DFT results

Within r²SCAN, ZnPt2In (Pmm2) (on the lattice of MgPt2In) is found to have a lowest optical phonon at the zone centre (negative if imaginary) of 26.81 cm⁻¹.

Within SevenNet-0 (machine-learned potential), hexagonal Ru7Ti (#187) is found to have a lowest optical phonon at the zone centre (negative if imaginary) of -26.65 cm⁻¹.